First-principles data

TiY3K3Se8 (R-3m) by r2SCAN+rVV10 -> energy above hull (E_hull) 49 meV/atom, energy of cohesion 4.68 eV atom⁻¹, theoretical density 4.04 g/cc
GaBiSrO5 (C2/c) by r²SCAN -> energy above hull (E_hull) 10 meV/atom, energy of cohesion 4.57 eV atom⁻¹, theoretical density 6.41 g/cc, heat of formation with spin-orbit effects included -1.871 eV atom⁻¹
Mg3FeSi2O8 (Pmc21) by r2SCAN+U -> energy above hull (E_hull) 1 meV/atom, theoretical density 3.53 g/cc
ScBiO3 (Pcca) by r²SCAN -> energy above hull (E_hull) 89 meV/atom, energy of cohesion 5.45 eV atom⁻¹, theoretical density 6.63 g/cc, heat of formation with spin-orbit effects included -2.393 eV atom⁻¹
C12H10Co2O11S2 (C2/c) by r2SCAN+rVV10 -> energy above hull (E_hull) 159 meV/atom, energy of cohesion 5.09 eV atom⁻¹, theoretical density 2.26 g/cc
ScLiFr2F6 (Fm-3m) by r²SCAN -> energy above hull (E_hull) 50 meV/atom, theoretical density 5.93 g/cc, heat of formation with spin-orbit effects included -3.496 eV atom⁻¹
KFeH2P2O6 (P63mc) by r2SCAN+U -> energy above hull (E_hull) 34 meV/atom, theoretical density 2.81 g/cc
BiAsTeSe2 (R3m) by r2SCAN+rVV10 -> energy above hull (E_hull) 10 meV/atom, energy of cohesion 2.94 eV atom⁻¹, theoretical density 6.81 g/cc, heat of formation with spin-orbit effects included -0.182 eV atom⁻¹
InPdHfLi (F-43m) by r²SCAN -> energy above hull (E_hull) 0.0 meV/atom, energy of cohesion 4.19 eV atom⁻¹, theoretical density 9.97 g/cc, heat of formation with spin-orbit effects included -0.578 eV atom⁻¹
Ca3C3Se (Cmmm) by r²SCAN -> energy above hull (E_hull) 132 meV/atom, energy of cohesion 5.25 eV atom⁻¹, theoretical density 2.65 g/cc
BaCa4Co2N4 (P4/ncc) by r²SCAN -> energy above hull (E_hull) 0.0 meV/atom, energy of cohesion 4.36 eV atom⁻¹, theoretical density 3.74 g/cc
TmO2H2Cl (P21/m) by r2SCAN+rVV10 (remark: 4f levels left out) -> energy above hull (E_hull) 0.0 meV/atom, theoretical density 5.88 g/cc